Calculated properties

CuAg3V4O12 (space group Immm)
functional: GGA-PBEsol
cell volume: 398.2 Å³
number of atoms in the cell: 40
volume per atom: 9.955 Å³

trigonal Zn6SSe5 (space group P3m1, no. 156)
functional: AM05
cell volume (12 atoms): 271.0 Å³

monoclinic Ca-Mg-Pt-Ga compound Ca2MgPt2Ga3 (space group Cm, no. 8)
functional: r²SCAN
cell volume: 318.9 Å³
number of atoms in the cell: 16
volume per atom: 19.93 Å³

monoclinic Ag7AuAlGeSb (space group Cm, no. 8)
functional: SOGGA11
cell volume (22 atoms): 415.9 Å³

hexagonal yttrium tantalum nitride (YTaN2) (space group P6_3/mmc, no. 194)
functional: r²SCAN
cell volume (Z = 2): 96.66 Å³

tetragonal chromium rhodium phosphide (CrRh5P) (space group P4/mmm, no. 123)
functional: r²SCAN
cell volume (Z = 1): 96.18 Å³

PbGeAs2 (space group I-42d)
functional: GGA-PBEsol
cell volume: 404.6 Å³
number of atoms in the cell: 16

rhombohedral bismuth iron sulfide (BiFeS3) (space group R3m, no. 160)
functional: GGA-PBEsol
cell volume (hexagonal axes, Z = 3): 296.7 Å³

wurtzite cuprous iodide
functional: GFN1-xTB (tight binding)
cell volume (Z = 2): 118.9 Å³

B2 YZn
functional: GGA-PBEsol
cell volume: 43.67 Å³
number of formula units Z: 1
volume per atom: 21.83 Å³

cubic Cd4Te3S (space group P-43m, no. 215)
functional: GGA-PBE
cell volume: 272.0 Å³
number of formula units Z: 1

tetragonal lanthanum carbide (space group I4/mmm, no. 139)
functional: PET-OMat-S (machine-learned potential)
cell volume (6 atoms): 102.6 Å³

hexagonal Ho3CuGeS7 (space group P6_3, no. 173)
functional: r²SCAN
cell volume (24 atoms): 485.0 Å³

CaVO2H (space group P4/mmm)
functional: r2SCAN+rVV10
remark: not the ground state; doubtful
cell volume (Z = 1): 50.74 Å³

Ag2CuO4 (space group I41/a)
functional: r2SCAN+U+rVV10
cell volume: 320.9 Å³
number of formula units Z: 4

rhombohedral rubidium yttrium bromide (Rb3YBr6) (space group R-3, no. 148)
functional: r2SCAN+rVV10
cell volume (hexagonal axes, 30 atoms): 1186 Å³